Simulation summary

According to HISS, TiBr₃ (titanium tribromide) [R3̄, no. 148] (remark: other calculations of this phase find no net moment) has a total magnetic moment per formula unit of 1.0 μB. At the r2SCAN+U level, AsFe₂O₅ [C2/c, no. 15] shows a magnetic moment per formula unit of 0.00 μB. According to r2SCAN+rVV10, K3Ce2AcSe6 [C2/m] has a magnetic moment of 0.00 μB/formula unit. According to r²SCAN, Cs₄Sn₅ [I4mm, no. 107] has a total spin moment of 0.00 μB/formula unit. According to HSEsol, Mg4Be7SiTe12 [P1] has a magnetic moment of 0.00 μB/formula unit. At the r²SCAN level, CCaTaW [P6₃mc, no. 186] shows a total spin moment per formula unit of 1.11 μB. According to GGA-PBEsol, AuCMn₂ [R3̄m, no. 166] (remark: other calculations of this phase find no net moment) has a magnetic moment of 4.66 μB/formula unit. According to BLYP, CaRu2ZrO6 [R32] (remark: another spin order may be lower) has a magnetic moment of 1.96 μB per formula unit.